{"formula": "Cs2Rb2IrO4", "sg": "C2/m", "xc": "r²SCAN", "sizes of spin moments (with spin-orbit coupling, Ir) [μB]": 1.11, "sizes of spin moments (with spin-orbit coupling, O) [μB]": 0.27}